AuSbS$_2$ (P2$_1$/c, monoclinic) by hybrid DFT (HSE06) => theoretical band gap 2.21 eV